DFT results

RuAl3 in Cmcm by r²SCAN → conventional cell volume (Z = 4) 239.4 Å³, volume per atom 14.96 Å³